Calculated properties

Within r2SCAN meta-GGA, Pd₅Cd₂In₂ (space group I4/mmm) is found to have a unit cell volume of 304.6 Å³ and a number of formula units Z of 2.
Within PBEsol+U, Pb₂HfTiO₆ (space group Imm2) is found to have a volume of the unit cell of 263.3 Å³ and a number of formula units Z of 2.
B2 IrAl (space group Pm-3m) was studied in MS2, where its unit cell volume equals 26.60 Å³ and its number of atoms in the cell equals 2.
Within r2SCAN meta-GGA, C40 vanadium disilicide (space group P6₄22) is found to have a volume of the unit cell (Z = 3) of 112.4 Å³ and a volume per atom of 12.49 Å³.
Within r2SCAN meta-GGA, Os2PO5 (space group I41/amd) is found to have a cell volume of 376.0 Å³, a number of atoms in the cell of 32 and a volume per atom of 11.75 Å³.
Within r2SCAN+D3(BJ), antimony telluride (Sb₂Te₃) (space group R-3m) is found to have a volume of the conventional unit cell (hexagonal axes) of 490.4 Å³, a number of formula units Z of 3 and a volume per atom of 32.69 Å³.
Within HISS, K3H2Cl (space group P-3m1) is found to have a conventional cell volume of 154.1 Å³ and a number of atoms in the cell of 6.
Within PET-OMat-S (machine-learned potential), Cu2B2S2TeSe (space group C2) is found to have a conventional cell volume (16 atoms) of 266.9 Å³ and a volume per atom of 16.68 Å³.